Compound	Symmetry	System	expt.	Functional	Remark	Result
Mo2C	Pbcn	at 300 K	Mo2C (hexagonal, P63/mmc): thermal conductivity = 22 W/(m K)	r2SCAN	metallic, and in good metals electrons carry most of the heat; the lattice part leaves out scattering by electrons, so may be too high	electronic thermal conductivity from the Wiedemann–Franz law at 300 K 22 W/mK; lattice thermal conductivity κ$_L$ 21 W/mK; isotopically pure κ$_{ph}$ 31 W/mK; lattice thermal conductivity at a crystallite size of 100 nm 12 W/mK; lattice thermal diffusivity 8.1 mm²/s; isochoric heat capacity Cv 2.62 MJ/(m³ K); heat-capacity-weighted anharmonic linewidth (% of frequency) 0.14
Pd$_2$Ta$_3$	I4/mmm, No. 139	-	-	r2SCAN	metallic, and in good metals electrons carry most of the heat	electronic thermal conductivity from the Wiedemann–Franz law at 300 K 37 W/mK; Pugh's ductility index (B/G) 3.24; v$_l$ 4.46 km/s; S-wave velocity V$_S$ 2.09 km/s; average acoustic velocity 2.35 km/s; Θ$_D$ 274 K; minimum lattice thermal conductivity 0.74 W/mK
A15 RhV$_3$	-	300 K	-	r2SCAN	metallic, and in good metals electrons carry most of the heat; the lattice part leaves out scattering by electrons, so may be too high	electronic thermal conductivity from the Wiedemann–Franz law at 300 K 32 W/mK; lattice thermal conductivity κ$_L$ 60 W/mK; isotopically pure κ$_{ph}$ 60 W/mK; lattice thermal conductivity at a crystallite size of 100 nm 32 W/mK; lattice thermal diffusivity 21 mm²/s; isochoric heat capacity Cv 2.82 MJ/(m³ K); heat-capacity-weighted anharmonic linewidth (% of frequency) 0.15
Sc$_2$SiTe	R-3m, No. 166	-	-	r2SCAN	metallic, and in good metals electrons carry most of the heat	electronic thermal conductivity from the Wiedemann–Franz law at 300 K 34 W/mK; Pugh's ductility index (B/G) 1.63; v$_l$ 5.44 km/s; S-wave velocity V$_S$ 3.16 km/s; average acoustic velocity 3.51 km/s; Θ$_D$ 367 K; minimum lattice thermal conductivity 0.81 W/mK
Ir$_2$TaMg	I4/mmm, No. 139	-	-	r2SCAN	metallic, and in good metals electrons carry most of the heat	electronic thermal conductivity from the Wiedemann–Franz law at 300 K 51 W/mK; Pugh's ductility index (B/G) 1.96; v$_l$ 5.04 km/s; S-wave velocity V$_S$ 2.78 km/s; average acoustic velocity 3.10 km/s; Θ$_D$ 371 K; minimum lattice thermal conductivity 0.95 W/mK
CrB-type scandium monosilicide	Cmcm, No. 63	300 K	-	r2SCAN	metallic, and in good metals electrons carry most of the heat; the lattice part leaves out scattering by electrons, so may be too high	electronic thermal conductivity from the Wiedemann–Franz law at 300 K 41 W/mK; lattice thermal conductivity κ$_L$ 29 W/mK; isotopically pure κ$_{ph}$ 30 W/mK; lattice thermal conductivity at a crystallite size of 100 nm 18 W/mK; lattice thermal diffusivity 15 mm²/s; isochoric heat capacity Cv 2.01 MJ/(m³ K); heat-capacity-weighted anharmonic linewidth (% of frequency) 0.42
hafnium silicon selenide	P4/nmm, No. 129	-	-	r2SCAN	metallic, and in good metals electrons carry most of the heat	electronic thermal conductivity from the Wiedemann–Franz law at 300 K 50 W/mK; Pugh's ductility index (B/G) 1.13; v$_l$ 3.65 km/s; S-wave velocity V$_S$ 2.33 km/s; average acoustic velocity 2.56 km/s; Θ$_D$ 284 K; minimum lattice thermal conductivity 0.64 W/mK
Ta3Ni2Si	Fd-3m	-	-	r2SCAN	metallic, and in good metals electrons carry most of the heat	electronic thermal conductivity from the Wiedemann–Franz law at 300 K 2.8 W/mK; Pugh's ductility index (B/G) 2.93; v$_l$ 4.91 km/s; S-wave velocity V$_S$ 2.38 km/s; average acoustic velocity 2.67 km/s; Θ$_D$ 328 K; minimum lattice thermal conductivity 0.91 W/mK